DFT results

| crystal | symmetry | system | method | remark | result |
|---|---|---|---|---|---|
| Co5(TeO3)4Br2 | C2/c | - | r2SCAN+U+rVV10 | - | electric field gradient Vzz at Br -11.2 ×10²¹ V/m²; EFG asymmetry (Br) 0.71; magnitude of CQ(Br) 83.6 MHz; highest ν_NQR(Br) 45.2 MHz |
| Mg2Zn3S4Te | R3m | +0.75% (0001) biaxial strain | HSE06 | - | lowest ω_opt(Γ) (< 0 if imaginary) 31.75 cm^-1 |
| CaPdSb | Pnma | - | r2SCAN | - | interband contribution to ε2 at 0.5 eV 28; interband contribution to ε2 at 0.75 eV 22; interband contribution to ε2 at 1 eV 13; interband contribution to ε2 at 1.25 eV 7.1; interband contribution to ε2 at 1.5 eV 5.0; interband contribution to ε2 at 2 eV 5.4 |
| Sc2TiRh5B2 | P4/mbm | positive charge carriers (holes) | r2SCAN+SOC | The undoped crystal's own electrons and holes change the coefficient by 10 μV/K or more up to 10²¹ per cm³ at 300 K, up to 10²¹ at 600 K and up to 10²¹ at 900 K, and the second set's often at heavier doping and lower temperature too. Those values, of which some even have their sign reversed, hang on the overlap, and on giving electrons and holes the same relaxation time. r2SCAN can close a real gap | Seebeck coefficient (1e+18 cm⁻³ doping, 300 K) -6 μV/K; Seebeck coefficient (1e+19 cm⁻³ doping, 300 K) -6 μV/K; Seebeck coefficient (1e+20 cm⁻³ doping, 300 K) -6 μV/K; Seebeck coefficient (1e+21 cm⁻³ doping, 300 K) -4 μV/K |
| double perovskite La2FeCoO6 | R-3 | - | optB86b-vdW | - | net spin moment 0.50 μB/atom |
| tetragonal Ag2CdI4 | I-42m | - | HSE06 | - | ε∞ 4.29; refractive index 2.07; refractive index anisotropy (Δn) 0.006; optical reflectivity at photon energies below Eg 0.122; electronic part of the polarisability (αel) 32.0 Å³ per formula unit |
| O3-NaFeO2 | - | - | r2SCAN+U | - | OH* binding free energy ΔG_OH 1.40 eV; O₂ evolution overvoltage 0.79 V; ΔG_O* − ΔG_OH* 2.02 eV |
| double perovskite Sm2NiMnO6 | - | - | r2SCAN+U | - | elastic stiffness constant C11 295 GPa; elastic stiffness constant C12 151 GPa; elastic stiffness constant C13 131 GPa; elastic stiffness constant C22 246 GPa; elastic stiffness constant C23 125 GPa; elastic stiffness constant C33 324 GPa |
| PbSn2GeBr8 | P2/m | - | HSE06 | - | theoretical Eg (direct) 2.46 eV; theoretical E_gap with SO coupling 1.87 eV; theoretical Eg^dir (with SOC) 2.18 eV |
| CoPtSe4 | P2/m | -1.5% uniaxial strain along [010] | LDA | - | mean density of states in a window of roughly ±0.2 eV centred on EF 0.374 states/eV per atom |
| Sr4Bi2O | I4mm | - | derived from G0W0@HSE06 | - | G0W0 correction to the HSE06 band gap 0.53 eV |
| La2FeSi | R3m | - | r2SCAN+rVV10 | - | exfoliation energy (E_exf) 65.6 meV Å⁻²; exfoliation energy E_exf 242 meV per atom; density of states D(EF) of the free-standing layer 0.81 per eV per atom; work function W of the 2D sheet 3.08 eV; net moment μ_net of the free-standing layer 0.75 μB per formula unit |
| Ta2NbPt | P42/mmc | - | r2SCAN | - | heat of formation -0.46 eV per atom |
| La10Si8O3 | P6/mmm | La 3d, reference: fcc lanthanum, in space group 225 | r2SCAN | - | initial-state shift -0.10 eV |
| Ti3VSe6 | R-3 | - | HSE06 | - | theoretical Eg (direct) 0.85 eV |
| Ag6In2Sn | P-1 | recoil-free γ-ray resonance absorption by tin-119 | r2SCAN | - | Sn isomer shift relative to CaSnO3 or SnO2 2.30 mm/s; QS(Sn) -0.44 mm/s; electric field gradient Vzz at Sn 5.26 ×10²¹ V/m²; EFG asymmetry (Sn) 0.32 |